Calculated properties

[DFT (r2SCAN)] CdAs (space group Pbca): calculated band gap = 0.40 eV
[hybrid DFT (HSE06)] K₂Ca₂C₃O₉ (space group R3): calculated band gap = 6.72 eV
[DFT-PBEsol] NiPd6Sn (space group Fm-3m): modulus of elasticity in shear = 52 GPa, elastic modulus = 144 GPa
[r2SCAN+rVV10] ordered In₀.₂Al₀.₈Sb (space group Imm2), neutral V_Sb defect, Sb-rich growth, Wyckoff site 2b at x = 0, y = 0.5, z = 0.22: formation energy E_f = 3.05 eV
[DFT (r2SCAN)] AgLa₃Si₂ (space group Pnma): total magnetic moment per atom = 0.31 μ_B/atom
[r2SCAN+rVV10] InZnPd (space group Cmcm): total magnetic moment per atom = 0.00 μ_B/atom
[r2SCAN+rVV10] GeAsSe glass (atomic ratio Ge:As:Se = 21:9:70) (remark: a learned potential made the glass): specific heat capacity in the harmonic approximation at 100 K = 0.218 J/g·K, specific heat capacity in the harmonic approximation at 150 K = 0.262 J/g·K, specific heat capacity in the harmonic approximation at 200 K = 0.285 J/g·K, specific heat capacity in the harmonic approximation at 250 K = 0.297 J/g·K, specific heat capacity in the harmonic approximation at 300 K = 0.304 J/g·K, specific heat capacity in the harmonic approximation at 400 K = 0.312 J/g·K
[r2SCAN+rVV10] BN glass (atomic ratio B:N = 78:22, density 2.094 g/cm³) (remark: a learned potential made the glass; the alloy has partly unmixed): Cahill-Watson-Pohl minimum thermal conductivity at T = 300 K = 1.8 W m-1 K-1, high-T Cahill-Watson-Pohl minimum thermal conductivity = 3.1 W m-1 K-1, longitudinal acoustic (LA) sound velocity vLA = 11.1 km s⁻¹, transverse speed of sound = 6.61 km s⁻¹